DFT results

We ran r²SCAN on monoclinic Ba10CuZn4W5O30 [C2/m] and found that its conduction-band effective mass is 7.90 m_0. We ran HSE06 on hexagonal Hf2SiO [P63/mmc] and found that its lowest Γ-point phonon frequency excluding acoustic modes (imaginary reported as negative) is 59.73 cm^-1. We ran G0W0 from r2SCAN (with r2SCAN's spin-orbit coupling added) on orthorhombic BiInTe [Pnma] and found that its calculated minimum direct band gap (G0W0+SOC) is 0.54 eV and its calculated difference between the direct and fundamental band gaps (G0W0+SOC) is 0.03 eV. We ran r²SCAN on orthorhombic Bi2TiO5 [Cmcm] and found that its per-atom electron population of the occupied Bi(6s) states is 1.7, its centre of gravity of the occupied Bi 6s states with respect to the top of the valence band is -8.43 eV, its per-atom electron population of the occupied Bi(6p) states is 1.3, its centre of gravity of the occupied Bi 6p states with respect to the top of the valence band is -3.98 eV, its per-atom electron population of the occupied Ti(3d) states is 2.0 and its centre of gravity of the occupied Ti 3d states with respect to the top of the valence band is -3.15 eV. We ran r2SCAN with HSE06 band edges on Li on Sr's site in orthorhombic SrSnO3 [Pnma] and found that its 300 K emission peak width (FWHM) for capture of a CBM electron by the 0 charge state is 0.60 eV. When trigonal Zr3NbGa2C2 [P3m1] is calculated with PBEsol, the cell volume per atom is 15.9 A^3/atom. We ran r²SCAN on monoclinic TcO2 (300 K) and found that its third- to second-order force ratio F_3/F_2 in percent at classical thermal displacements is 13, its percent of heat-carrying phonon scattering due to four-phonon processes is 2 and its percentage of κ_lat carried by phonon coherences is 1. We ran HSE06 + SOC on conduction-band electrons in rhombohedral CuTaO3 [R-3] and found that its Seebeck coefficient at 900 K and a carrier concentration of 1e+18 cm⁻³ is -839 μV/K, its Seebeck coefficient at 900 K and a carrier concentration of 1e+19 cm⁻³ is -640 μV/K, its Seebeck coefficient at 900 K and a carrier concentration of 1e+20 cm⁻³ is -442 μV/K and its Seebeck coefficient at 900 K and a carrier concentration of 1e+21 cm⁻³ is -243 μV/K. We ran r²SCAN on tetragonal Ba3Hf2O7 [I4/mmm] (600 K) and found that its κ_L along a in a single 100 nm grain is 2.2 W/m·K, its lattice thermal conductivity along the b axis within a single 100 nm grain is 2.2 W/m·K and its c-axis lattice thermal conductivity of a single 100 nm grain is 1.3 W/m·K. We ran r2SCAN+rVV10 on a (001)-oriented tetragonal ordered HgGe0.5Si0.5As2 surface [I-4] (a half layer of HgGe termination above 2 As) and found that its mean surface excess energy per unit area is 0.78 J/m^2 and its half the trace of the mean surface stress tensor (tensile positive) is 0.8 N/m. We ran r²SCAN on SrIrInSn [R3m] and found that its abs. cross section per particle volume (small sphere in water, 400–700 nm) is 27 μm²/μm³ and its abs. cross section per particle volume (small sphere in water, 700–1350 nm) is 7.3 μm²/μm³. We ran r²SCAN on hexagonal Zr3RhGa5 [P-62m] and found that its average partial charge on zirconium by Bader partitioning is 1.44 e, its average partial charge on rhodium by Bader partitioning is -1.34 e and its average partial charge on gallium by Bader partitioning is -0.60 e. We ran r²SCAN on tetragonal TbBi2O4I [P4/mmm] and found that its square root of the c-axis mean-square displacement (MSD) of I at 298 K is 0.131 angstrom and its √⟨u_⊥c²⟩ of I at 298 K is 0.107 angstrom. When orthorhombic PbIn2Te2Se2 [Cccm] is calculated with r2SCAN+rVV10, the electric field gradient (EFG) V_zz at lead nuclei is -11.8 ×10²¹ V/m², the asymmetry parameter η of the Pb EFG tensor is 0.34, the electric field gradient (EFG) V_zz at indium nuclei is -6.52 ×10²¹ V/m², the asymmetry parameter η of the In EFG tensor is 0.39, the magnitude of C_Q(In) is 122 MHz and the highest In NQR frequency is 20.0 MHz. We ran PET-OMat-S (machine-learned potential) on tetragonal Li10Zn4O9 [P42/nmc] (biaxially strained by +1% in the (001) plane) and found that its cell volume per atom is 9.9 A^3/atom. We ran r²SCAN on Cs2CmF6 [P-3m1] and found that its basal-plane hole effective mass is 25 m_0.